Calculated properties

Within PBEsol, gamma-MgH2 (space group Pbcn) (started as Pca21) is found to have a lowest ω_opt(Γ) (< 0 if imaginary) of 177.7 cm⁻¹, an isobaric heat capacity C_p at T = 300 K of 35.70 J/(mol K) and an entropy at 298.15 K of 31.86 J/(mol K). Experimentally, MgH2 (P42/mnm) has a heat capacity of 35.4 J/(mol K) (single crystal, 298 K) and a standard entropy of 31.09 J/(mol K) (298.15 K).
Within PET-OMAD-S (machine-learned potential), nickel diantimonide (NiSb2) (space group Pnnm) is found to have a lowest ω_opt(Γ) (< 0 if imaginary) of 83.70 cm⁻¹, an average linear CTE at 300 K of 14.37 ppm/°C, a thermodynamic Grüneisen parameter γ_th at 300 K of 2.053, an isobaric heat capacity C_p at T = 300 K of 73.35 J/(mol K) and an entropy at 298.15 K of 110.82 J/(mol K).
Within r2SCAN, ordered InAs0.2Sb0.8 (space group I-4m2) is found to have a lowest ω_opt(Γ) (< 0 if imaginary) of 35.68 cm⁻¹, an average linear CTE at 300 K of 5.083 ppm/°C, a thermodynamic Grüneisen parameter γ_th at 300 K of 0.592, an isobaric heat capacity C_p at T = 300 K of 48.34 J/(mol K) and an entropy at 298.15 K of 86.96 J/(mol K).
Within r2SCAN, HfZrO4 (space group P2/c) is found to have a lowest ω_opt(Γ) (< 0 if imaginary) of 113.7 cm⁻¹, an average linear CTE at 300 K of 1.100 ppm/°C, a thermodynamic Grüneisen parameter γ_th at 300 K of 0.283, an isobaric heat capacity C_p at T = 300 K of 113.94 J/(mol K) and an entropy at 298.15 K of 116.04 J/(mol K).
Within PBEsol, Al3In3P4As2 (space group P3m1) is found to have a lowest ω_opt(Γ) (< 0 if imaginary) of 33.26 cm⁻¹, an average linear CTE at 300 K of 2.294 ppm/°C, a thermodynamic Grüneisen parameter γ_th at 300 K of 0.315, an isobaric heat capacity C_p at T = 300 K of 266.3 J/(mol K) and an entropy at 298.15 K of 366.1 J/(mol K).
Within r2SCAN, Sr4SSe3 (space group P4/mmm) is found to have a lowest ω_opt(Γ) (< 0 if imaginary) of 50.88 cm⁻¹, an average linear CTE at 300 K of 14.01 ppm/°C, an α_⊥c(300 K) of 14.46 ppm/°C, a CTE ∥ c at 300 K of 13.11 ppm/°C, a thermodynamic Grüneisen parameter γ_th at 300 K of 1.468 and an isobaric heat capacity C_p at T = 300 K of 196.48 J/(mol K).
RuPSe (space group P21/c) was studied in PET-OMAD-S (machine-learned potential), where its lowest ω_opt(Γ) (< 0 if imaginary) equals 124.3 cm⁻¹, its average linear CTE at 300 K equals 5.937 ppm/°C, its thermodynamic Grüneisen parameter γ_th at 300 K equals 1.246, its isobaric heat capacity C_p at T = 300 K equals 66.24 J/(mol K) and its entropy at 298.15 K equals 69.48 J/(mol K).
Within PBEsol, α-elemental boron (B) (space group R-3m) (under an applied pressure of 7.5 GPa) is found to have a lowest ω_opt(Γ) (< 0 if imaginary) of 488.6 cm⁻¹, an average linear CTE at 300 K of 2.867 ppm/°C, an α_⊥c(300 K) of 3.053 ppm/°C, a CTE ∥ c at 300 K of 2.494 ppm/°C, a thermodynamic Grüneisen parameter γ_th at 300 K of 0.843 and an isobaric heat capacity C_p at T = 300 K of 10.52 J/(mol K). In the lab, B (phase not stated) at ambient pressure shows a linear thermal expansion coefficient of 5 10⁻⁶/K (273 to 373 K) and a heat capacity of 2.65 cal/(mol K) (298.16 K, crystalline, low-temperature calorimetry). In the lab, B (β, rhombohedral, R-3m) at ambient pressure shows a Grüneisen parameter of 1 (high-temperature value, thermal expansion).
SrTl2P2 (space group P63/mmc) was studied in PBEsol, where its lowest ω_opt(Γ) (< 0 if imaginary) equals 24.32 cm⁻¹, its average linear CTE at 300 K equals 12.94 ppm/°C, its α_⊥c(300 K) equals 12.17 ppm/°C, its CTE ∥ c at 300 K equals 14.48 ppm/°C, its thermodynamic Grüneisen parameter γ_th at 300 K equals 1.265 and its isobaric heat capacity C_p at T = 300 K equals 120.20 J/(mol K).
Within PET-OMAD-S (machine-learned potential), HfTaAl2 (space group Cmmm) is found to have a lowest ω_opt(Γ) (< 0 if imaginary) of 62.96 cm⁻¹, an average linear CTE at 300 K of 8.781 ppm/°C, a thermodynamic Grüneisen parameter γ_th at 300 K of 1.560, an isobaric heat capacity C_p at T = 300 K of 92.84 J/(mol K) and an entropy at 298.15 K of 122.00 J/(mol K).
Ba2ScHfO6 (space group Fm-3m) was studied in PET-OMAD-S (machine-learned potential), where its lowest ω_opt(Γ) (< 0 if imaginary) equals 62.14 cm⁻¹, its average linear CTE at 300 K equals 7.942 ppm/°C, its thermodynamic Grüneisen parameter γ_th at 300 K equals 1.328, its isobaric heat capacity C_p at T = 300 K equals 216.1 J/(mol K) and its entropy at 298.15 K equals 270.2 J/(mol K).
Within r2SCAN, barium monosulfide (BaS) (space group P63/mmc) is found to have a lowest ω_opt(Γ) (< 0 if imaginary) of 77.56 cm⁻¹, an average linear CTE at 300 K of 13.68 ppm/°C, an α_⊥c(300 K) of 13.80 ppm/°C, a CTE ∥ c at 300 K of 13.44 ppm/°C, a thermodynamic Grüneisen parameter γ_th at 300 K of 1.436 and an isobaric heat capacity C_p at T = 300 K of 48.80 J/(mol K). In experiments on BaS (Fm-3m), the heat capacity is 49.37 J/(mol K) (298 K). In experiments on BaS (cubic, Fm-3m), the linear thermal expansion coefficient is 12 10⁻⁶/K (298 to 1273 K).
antifluorite sodium monosulfide (Na2S) (space group Fm-3m) was studied in PBEsol, where its lowest ω_opt(Γ) (< 0 if imaginary) equals 188.9 cm⁻¹, its average linear CTE at 300 K equals 25.66 ppm/°C, its thermodynamic Grüneisen parameter γ_th at 300 K equals 1.343, its isobaric heat capacity C_p at T = 300 K equals 72.69 J/(mol K) and its entropy at 298.15 K equals 95.79 J/(mol K). Measurements on it find a heat capacity of 83 J/(mol K) and a standard entropy of 97.91 J/(mol K).
ordered Cd0.5Hg0.25Zn0.25S (space group P-4m2) was studied in PBEsol, where its lowest ω_opt(Γ) (< 0 if imaginary) equals 26.70 cm⁻¹, its average linear CTE at 300 K equals 4.170 ppm/°C, its thermodynamic Grüneisen parameter γ_th at 300 K equals 0.498, its isobaric heat capacity C_p at T = 300 K equals 46.28 J/(mol K) and its entropy at 298.15 K equals 73.06 J/(mol K).
Within r2SCAN, GaAl2P3 (space group Immm) is found to have a lowest ω_opt(Γ) (< 0 if imaginary) of 98.15 cm⁻¹, an average linear CTE at 300 K of 17.68 ppm/°C, a thermodynamic Grüneisen parameter γ_th at 300 K of 2.352, an isobaric heat capacity C_p at T = 300 K of 144.90 J/(mol K) and an entropy at 298.15 K of 181.92 J/(mol K).
CaYS2 (space group P4/mmm) was studied in PBEsol, where its lowest ω_opt(Γ) (< 0 if imaginary) equals 121.4 cm⁻¹, its average linear CTE at 300 K equals 11.78 ppm/°C, its α_⊥c(300 K) equals 11.99 ppm/°C, its CTE ∥ c at 300 K equals 11.35 ppm/°C, its thermodynamic Grüneisen parameter γ_th at 300 K equals 1.613 and its isobaric heat capacity C_p at T = 300 K equals 93.52 J/(mol K).
Within PBEsol, NiAs-type SnCu (space group P63/mmc) is found to have a lowest ω_opt(Γ) (< 0 if imaginary) of 114.9 cm⁻¹, an average linear CTE at 300 K of 15.78 ppm/°C, an α_⊥c(300 K) of 16.25 ppm/°C, a CTE ∥ c at 300 K of 14.83 ppm/°C, a thermodynamic Grüneisen parameter γ_th at 300 K of 1.968 and an isobaric heat capacity C_p at T = 300 K of 49.92 J/(mol K).
Within PET-OMAD-S (machine-learned potential), Zr4BN3 (space group Pm-3m) is found to have a lowest ω_opt(Γ) (< 0 if imaginary) of 189.5 cm⁻¹, an average linear CTE at 300 K of 6.821 ppm/°C, a thermodynamic Grüneisen parameter γ_th at 300 K of 1.692, an isobaric heat capacity C_p at T = 300 K of 156.48 J/(mol K) and an entropy at 298.15 K of 145.44 J/(mol K).
Within PET-OMAD-S (machine-learned potential), ordered MgSe0.5Te0.5 (space group P3m1) is found to have a lowest ω_opt(Γ) (< 0 if imaginary) of 41.92 cm⁻¹, an average linear CTE at 300 K of 2.696 ppm/°C, an α_⊥c(300 K) of 6.348 ppm/°C, a CTE ∥ c at 300 K of -4.610 ppm/°C, a thermodynamic Grüneisen parameter γ_th at 300 K of 0.239 and an isobaric heat capacity C_p at T = 300 K of 46.68 J/(mol K).
B2AsSb (space group R3m) was studied in PBEsol, where its lowest ω_opt(Γ) (< 0 if imaginary) equals 110.1 cm⁻¹, its average linear CTE at 300 K equals 4.673 ppm/°C, its α_⊥c(300 K) equals 4.931 ppm/°C, its CTE ∥ c at 300 K equals 4.157 ppm/°C, its thermodynamic Grüneisen parameter γ_th at 300 K equals 0.879 and its isobaric heat capacity C_p at T = 300 K equals 72.52 J/(mol K).
Within PET-OMAD-S (machine-learned potential), ordered InP0.25As0.25Sb0.5 (space group P-42m) is found to have a lowest ω_opt(Γ) (< 0 if imaginary) of 43.80 cm⁻¹, an average linear CTE at 300 K of 5.292 ppm/°C, a thermodynamic Grüneisen parameter γ_th at 300 K of 0.589, an isobaric heat capacity C_p at T = 300 K of 47.70 J/(mol K) and an entropy at 298.15 K of 81.54 J/(mol K).
Within PET-OMAD-S (machine-learned potential), hcp elemental ruthenium (Ru) is found to have a lowest ω_opt(Γ) (< 0 if imaginary) of 207.0 cm⁻¹, an average linear CTE at 300 K of 5.768 ppm/°C, an α_⊥c(300 K) of 3.927 ppm/°C, a CTE ∥ c at 300 K of 9.448 ppm/°C, a thermodynamic Grüneisen parameter γ_th at 300 K of 1.966 and an isobaric heat capacity C_p at T = 300 K of 23.18 J/(mol K). Experimentally, it has a linear thermal expansion coefficient of 6.4 10⁻⁶/K (298 K), a linear thermal expansion coefficient of 6.7 10⁻⁶/K (hcp, in the basal plane, 300 K), a linear thermal expansion coefficient of 8.8 10⁻⁶/K (hexagonal, along c, 323 K) and a heat capacity of 24.1 J/(mol K) (hcp, at 0 or 20 C, source inconsistent).
Within PBEsol, GeSi5 (space group P2/m) is found to have a lowest ω_opt(Γ) (< 0 if imaginary) of 89.77 cm⁻¹, an average linear CTE at 300 K of 2.511 ppm/°C, a thermodynamic Grüneisen parameter γ_th at 300 K of 0.405, an isobaric heat capacity C_p at T = 300 K of 123.12 J/(mol K) and an entropy at 298.15 K of 131.88 J/(mol K).
Within r2SCAN, MoAl (space group Fd-3m) is found to have a lowest ω_opt(Γ) (< 0 if imaginary) of 195.8 cm⁻¹, an average linear CTE at 300 K of 7.428 ppm/°C, a thermodynamic Grüneisen parameter γ_th at 300 K of 1.769, an isobaric heat capacity C_p at T = 300 K of 45.04 J/(mol K) and an entropy at 298.15 K of 49.28 J/(mol K).